First-principles data

* spinel CdY2Se4: r²SCAN+rVV10 EFG tensor eigenvalue V_zz for Y 0.43 ×10²¹ V/m², η of the EFG at Y 0.00, EFG tensor eigenvalue V_zz for Cd 0.00 ×10²¹ V/m², EFG tensor eigenvalue V_zz for Se 12.8 ×10²¹ V/m², η of the EFG at Se 0.00
* Bi3AuPd4Sr2 in No. 115: r²SCAN+rVV10 EFG tensor eigenvalue V_zz for Sr -0.69 ×10²¹ V/m², η of the EFG at Sr 0.80, absolute value of the nuclear quadrupole coupling constant of strontium 5.11 MHz, frequency of the uppermost Sr NQR line 0.806 MHz
* Ga2Au8Sc in No. 2: r2SCAN meta-GGA EFG tensor eigenvalue V_zz for Sc -1.21 ×10²¹ V/m², η of the EFG at Sc 0.97, absolute value of the nuclear quadrupole coupling constant of scandium 6.41 MHz, frequency of the uppermost Sc NQR line 1.23 MHz, EFG tensor eigenvalue V_zz for Ga 4.48 ×10²¹ V/m², η of the EFG at Ga 0.48
* HfI2Br2 in No. 13: r²SCAN+rVV10 EFG tensor eigenvalue V_zz for Hf -9.79 ×10²¹ V/m², η of the EFG at Hf 0.56, absolute value of the nuclear quadrupole coupling constant of hafnium 798 MHz, frequency of the uppermost Hf NQR line 165 MHz, EFG tensor eigenvalue V_zz for I -27.6 ×10²¹ V/m², η of the EFG at I 0.39
* In2MgN2 in No. 166: r2SCAN meta-GGA EFG tensor eigenvalue V_zz for Mg 0.33 ×10²¹ V/m², η of the EFG at Mg 0.00, absolute value of the nuclear quadrupole coupling constant of magnesium 1.60 MHz, frequency of the uppermost Mg NQR line 0.481 MHz, EFG tensor eigenvalue V_zz for In -11.1 ×10²¹ V/m², η of the EFG at In 0.00
* LiCrO2 (lithium chromium oxide) in No. 227: r²SCAN+U EFG tensor eigenvalue V_zz for Li -0.055 ×10²¹ V/m², η of the EFG at Li 0.25, absolute value of the nuclear quadrupole coupling constant of lithium 0.053 MHz, frequency of the uppermost Li NQR line 0.027 MHz, EFG tensor eigenvalue V_zz for Cr -0.51 ×10²¹ V/m², η of the EFG at Cr 0.61
* CoTiI6 in C2/m: r²SCAN+U+rVV10 EFG tensor eigenvalue V_zz for Co 8.53 ×10²¹ V/m², η of the EFG at Co 0.23, absolute value of the nuclear quadrupole coupling constant of cobalt 86.6 MHz, frequency of the uppermost Co NQR line 18.5 MHz, EFG tensor eigenvalue V_zz for Ti 0.43 ×10²¹ V/m², η of the EFG at Ti 1
* Y2SrSi2S8 in No. 9: r2SCAN meta-GGA EFG tensor eigenvalue V_zz for Sr -3.76 ×10²¹ V/m², η of the EFG at Sr 0.74, absolute value of the nuclear quadrupole coupling constant of strontium 27.7 MHz, frequency of the uppermost Sr NQR line 4.41 MHz